First-principles data

hybrid DFT (HSE06) predicts that tetragonal cobalt(II) selenide [P4/nmm] has an effective mass of holes m_h along the highest-mass direction of 0.34 m₀, a hole density-of-states effective mass of 0.28 m₀ and a hole effective density of states (Nv) at 300 K of 3.8e+18 cm⁻³.
hybrid DFT (HSE06) predicts that Ti₅S₈ [C2/m] has an effective mass of holes m_h along the highest-mass direction of 0.97 m₀, a hole density-of-states effective mass of 0.57 m₀ and a hole effective density of states (Nv) at 300 K of 1.1e+19 cm⁻³.